According to r2SCAN, La₅Cu₄Zn (space group #123) has an average atomic basin volume of lanthanum from Bader analysis of 24.4 Å3, an average atomic basin volume of copper from Bader analysis of 24.6 Å3 and an average atomic basin volume of zinc from Bader analysis of 26.4 Å3.
At the r2SCAN level, YMgFe₄ (space group #216) shows an average atomic basin volume of yttrium from Bader analysis of 15.1 Å3, an average atomic basin volume of magnesium from Bader analysis of 6.3 Å3 and an average atomic basin volume of iron from Bader analysis of 18.1 Å3.
According to r2SCAN, Ag₃ZnAl₃ (space group #160) has an average atomic basin volume of silver from Bader analysis of 23.1 Å3, an average atomic basin volume of zinc from Bader analysis of 18.4 Å3 and an average atomic basin volume of aluminum from Bader analysis of 10.7 Å3.
At the r2SCAN+rVV10 level, Er5Bi3 (space group Pnma) shows an average atomic basin volume of erbium from Bader analysis of 20.5 Å3 and an average atomic basin volume of bismuth from Bader analysis of 40.4 Å3.
According to r2SCAN, Ba2RhPdIn4 (space group Amm2) has an average atomic basin volume of barium from Bader analysis of 28.0 Å3, an average atomic basin volume of rhodium from Bader analysis of 24.4 Å3, an average atomic basin volume of palladium from Bader analysis of 24.4 Å3 and an average atomic basin volume of indium from Bader analysis of 27.1 Å3.
At the r2SCAN level, CuAu₃Al₂ (space group #12) shows an average atomic basin volume of copper from Bader analysis of 12.4 Å3, an average atomic basin volume of gold from Bader analysis of 23.2 Å3 and an average atomic basin volume of aluminum from Bader analysis of 6.7 Å3.
According to r2SCAN, Y₄Ni₂In₅ (space group #10) has an average atomic basin volume of yttrium from Bader analysis of 16.6 Å3, an average atomic basin volume of nickel from Bader analysis of 20.3 Å3 and an average atomic basin volume of indium from Bader analysis of 29.9 Å3.
According to r2SCAN+rVV10, KNa₂AsBr₆ (space group #146) has an average atomic basin volume of potassium from Bader analysis of 21.6 Å3, an average atomic basin volume of sodium from Bader analysis of 9.6 Å3, an average atomic basin volume of arsenic from Bader analysis of 16.1 Å3 and an average atomic basin volume of bromine from Bader analysis of 41.0 Å3.